First-principles data

We ran r²SCAN, at 300 K with vibrations on BaMn2P2 (I4/mmm) and found that its unit cell volume (Z = 2) is 216.4 Å³ and its volume per atom is 21.64 Å³.
When ordered Zr0.5Ti0.5O2 (Cmmm) is calculated with AM05+U, the unit cell volume (12 atoms) is 140.2 Å³.
When barium metaniobate (C2/m) is calculated with DFT (LDA), the unit cell volume (Z = 2) is 274.9 Å³ and the volume per atom is 15.27 Å³.
When Zr3Rh2Ga4 (P-6) is calculated with DFT-PBEsol, the unit cell volume (9 atoms) is 151.3 Å³.
When BaCaF2 (C2/m) is calculated with BLYP, the unit cell volume is 215.1 Å³ and the number of formula units Z is 2.
When Ca2BiTaO6 (I4/m) is calculated with DFT (LDA), the unit cell volume is 270.6 Å³ and the number of formula units Z is 2.
We ran DFT (r2SCAN) on MgRhCu (Imma) and found that its unit cell volume (12 atoms) is 178.2 Å³ and its volume per atom is 14.85 Å³.
We ran SevenNet-0 (machine-learned potential) on tetragonal lanthanum oxide fluoride and found that its unit cell volume is 98.52 Å³ and its number of atoms in the cell is 6.
We ran DFT (r2SCAN) on Pd3Au2Zn2 (C2/m) and found that its unit cell volume (Z = 2) is 214.1 Å³.
We ran DFT-PBE on MoSi2-type Hf2Cu and found that its unit cell volume (6 atoms) is 113.6 Å³.
We ran DFT-PBEsol on Si2GeC (P-4m2) and found that its unit cell volume (Z = 1) is 59.68 Å³.
When SrCaCl4 (Cmmm) is calculated with DFT-PBEsol, the unit cell volume (12 atoms) is 362.4 Å³.
When Ca4CuAu3Ga2 (Cm) is calculated with DFT-PBEsol, the unit cell volume (Z = 2) is 436.9 Å³.
We ran PET-MAD-S 1.6 (machine-learned potential) on TiVSi4 (Amm2) and found that its unit cell volume (12 atoms) is 160.2 Å³ and its volume per atom is 13.35 Å³.
We ran HSE12 on W2FePt9 (P4/mmm) and found that its unit cell volume (Z = 1) is 180.3 Å³ and its volume per atom is 15.02 Å³.
When SnSi2O6 (C222) is calculated with MACE-MPA-0 (machine-learned potential), the unit cell volume (Z = 2) is 296.7 Å³.